Calculated properties

K4Ac3PaSe8 [R-3m, #166] was studied in r²SCAN+rVV10, where its ΔEf equals -1.94 eV/atom.